DFT results

- P-6m2 InSe(0001) on I-42d MgGeP2(100): r2SCAN+rVV10 smallest cross-interface atomic separation 2.98 Å, interfacial dipole -0.149 eV
- zircon-type hafnium silicate (101)/bcc molybdenum(110) interface: r2SCAN+rVV10 (remark: an idealized interface; this method failed its lab check) static (relaxed-ion) inverse interfacial capacitance -0.2 m²/F, excess equivalent oxide thickness Δt_eq with ions relaxed in the field -0.1 Å
- silver bismuth molybdenum oxide AgBiMoO5 (space group C2/c, no. 15): DFT-HSE06 theoretical smallest valence-to-conduction band separation at the same k-point 1.59 eV, theoretical SOC-corrected band gap 1.39 eV, theoretical minimum vertical band gap in the presence of SOC 1.44 eV
- V2CoGa (space group Immm), +2.25% shear strain between [001] and [010]: optB86b-vdW N(E) within ~0.2 eV of E_F 0.928 states/eV per atom, avg. Fermi velocity v_F 2.486 10⁵ m/s
- cesium rubidium zinc fluoride CsRb4Zn3F12 (space group Im-3m, no. 229): DFT-HSE06 theoretical bandgap energy 0.00 eV
- Ba3Sr2Au4 intermetallic (space group C2/m, no. 12): DFT-r2SCAN formation energy per atom -0.69 eV per atom
- distrontium germanide (Sr2Ge) (space group Fm-3m, no. 225), 300 K: DFT-r2SCAN median mean free path of heat carriers 24 nm, median velocity of the phonons responsible for heat conduction 2.5 km/s, median τ_ph (heat carriers) 9.4 ps
- EuReH9 (space group Cmcm): DFT-r2SCAN Re quadrupolar coupling constant C_Q (absolute value) 100 MHz, highest nuclear quadrupole resonance frequency of rhenium 29.3 MHz